compound & symmetry & method & result & experiment \\
\hline
Cu2KNbS4 & Ama2, No. 40 & r2SCAN+rVV10 & cell volume per atom 22.8 Å3/atom & - \\
NaNbO3 (phase Q) & - & r2SCAN, of the electrons alone, at long wavelengths & optical birefringence 0.116; refractive index n 2.241 & - \\
PPd2Te2 & P-3m1, No. 164 & a learned potential, on a structure that the potential relaxed and DFT didn't & equilibrium volume V0 from ML force field relaxation only (no DFT relaxation) 20.33 Å3/atom; energy of formation ΔEf from a machine-learned interatomic potential at the geometry optimized with that potential rather than DFT -0.168 eV atom⁻¹; energy relative to competing phases from a machine-learning potential, on a geometry optimized with the potential but not with DFT 258 meV/atom & - \\
face-centered cubic Au & - & LDA & electronic DOS in a window of about ±0.2 eV centered on the Fermi energy 0.285 states/eV per atom; mean magnitude of the group velocity on the Fermi surface 13.33 10⁵ m/s; direction-averaged ωp 8.908 eV; bulk resistivity × MFP, directional mean 8.377 10⁻¹⁶ Ω m² & plasma energy = 8.6 eV (Drude fit to optical data) \\